Simulation summary

Crystal; Space group; Theory; Result
NaLiMn(CO3)(PO4); P21; r²SCAN+U; "field gradient Vzz (Na) -1.00 ×10²¹ V/m²; field gradient's asymmetry (Na) 0.53; quadrupole coupling size (Na) 2.51 MHz; highest NQR line (Na) 1.31 MHz; field gradient Vzz (Li) 0.119 ×10²¹ V/m²; field gradient's asymmetry (Li) 0.74"
LaRh2Al2; I4/mmm; r²SCAN; "field gradient Vzz (Al) -0.32 ×10²¹ V/m²; field gradient's asymmetry (Al) 0.00; quadrupole coupling size (Al) 1.13 MHz; highest NQR line (Al) 0.339 MHz"
Cs2LiTlBr5; Cmc21; r²SCAN+rVV10; "field gradient Vzz (Li) 0.16 ×10²¹ V/m²; field gradient's asymmetry (Li) 0.46; quadrupole coupling size (Li) 0.156 MHz; highest NQR line (Li) 0.081 MHz; field gradient Vzz (Tl) 4.96 ×10²¹ V/m²; field gradient's asymmetry (Tl) 0.16"
Sr2AlSbSe5; Cmc21; r²SCAN+rVV10; "field gradient Vzz (Al) -1.07 ×10²¹ V/m²; field gradient's asymmetry (Al) 0.45; quadrupole coupling size (Al) 3.81 MHz; highest NQR line (Al) 1.10 MHz; field gradient Vzz (Sb) -11.3 ×10²¹ V/m²; field gradient's asymmetry (Sb) 0.07"
La2Zn2Sn3; Cmcm; r²SCAN; "field gradient Vzz (Zn) -2.82 ×10²¹ V/m²; field gradient's asymmetry (Zn) 0.61; quadrupole coupling size (Zn) 8.31 MHz; highest NQR line (Zn) 2.34 MHz"
Rb3Sr3IrO8; R-3m; r²SCAN; "field gradient Vzz (Rb) -11.1 ×10²¹ V/m²; field gradient's asymmetry (Rb) 0.70; quadrupole coupling size (Rb) 35.8 MHz; highest NQR line (Rb) 19.3 MHz; field gradient Vzz (Sr) 15.1 ×10²¹ V/m²; field gradient's asymmetry (Sr) 0.71"
Ba2Sc2O5; Ima2; r²SCAN; "field gradient Vzz (Ba) 7.66 ×10²¹ V/m²; field gradient's asymmetry (Ba) 0.65; quadrupole coupling size (Ba) 43.7 MHz; highest NQR line (Ba) 23.4 MHz"
La4BiAsSe2; P2/m; r²SCAN+rVV10; "field gradient Vzz (Bi) 3.41 ×10²¹ V/m²; field gradient's asymmetry (Bi) 0.51; quadrupole coupling size (Bi) 34.8 MHz; highest NQR line (Bi) 5.68 MHz; field gradient Vzz (As) 1.08 ×10²¹ V/m²; field gradient's asymmetry (As) 0.02"
Ca2Zn; I4/mmm; r²SCAN; "field gradient Vzz (Ca) 0.24 ×10²¹ V/m²; field gradient's asymmetry (Ca) 0.00; quadrupole coupling size (Ca) 0.235 MHz; highest NQR line (Ca) 0.050 MHz; field gradient Vzz (Zn) -0.25 ×10²¹ V/m²; field gradient's asymmetry (Zn) 0.00"
La3Pd2Si2N3; I4/mmm; r²SCAN; "field gradient Vzz (Si) -3.47 ×10²¹ V/m²; field gradient's asymmetry (Si) 0.00"
Cs2VIBr5; I4mm; r²SCAN+U+rVV10; "field gradient Vzz (Cs) -2.41 ×10²¹ V/m²; field gradient's asymmetry (Cs) 0.25; quadrupole coupling size (Cs) 0.200 MHz; highest NQR line (Cs) 0.042 MHz; field gradient Vzz (V) 8.50 ×10²¹ V/m²; field gradient's asymmetry (V) 0.07"
K5Zr2F13; C2/m; r²SCAN; "field gradient Vzz (Zr) -4.70 ×10²¹ V/m²; field gradient's asymmetry (Zr) 0.98; quadrupole coupling size (Zr) 20.0 MHz; highest NQR line (Zr) 5.31 MHz"